Computed values

According to PBE, wolframite-type manganese molybdate (P2/c) (remark: in its own antiferromagnetic order) has a magnetic moment of 0.0 μB per atom.
According to PBEsol, Ti5Co4Al (P4/mmm) (remark: doubtful) has a magnetic moment of 0.2 μB per atom.